Crystal  Symmetry  Method  Spin-fluctuation repulsion μs
ScBeSi  P-6m2, No. 187  LDA  0.09